Computed values

With r2SCANh, we obtain for sodium calcium phosphide (NaCaP) (P6̄2m) a magnetic moment of 0.0 Bohr magnetons per atom.
Calculations on manganese tantalum oxide (Mn₃Ta₆O₁₁) (P3̄m1) with r²SCAN yield a magnetic moment of 0.0 Bohr magnetons per atom.